When Sr2PtSb2 (strontium platinum antimonide) (No. 12) is calculated with r2SCAN+rVV10, the interband contribution to ε_2 at 3 eV is 9.9 and the interband contribution to ε_2 at 5 eV is 6.6.